Task: estimate the HSE06 result for ordered K0.5Na0.5GaTe2 (No. 15).
Answer: calculated minimum direct band gap 2.09 eV